Calculated properties

orthorhombic NaGaH4 (space group Ama2, #40)
functional: r²SCAN
crystallographic density Dx: 2.04 g/cm3
energy above the lowest-energy combination of other phases: -28 meV atom⁻¹
crystal binding energy relative to isolated atoms: 2.37 eV per atom

smithsonite (ZnCO3) (space group R-3c, #167)
functional: PBEsol
crystallographic density Dx: 4.455 g/cm3
avg. NN distance rNN: 1.456 Å
cell length a: 4.665 Å
cell parameter along the c axis: 14.88 Å
avg. distance from Zn to its 6 NNs: 2.105 Å
experiment: density 4.4 g/cm³ (298 K), a = 4.66, c = 14.99 Å (smithsonite)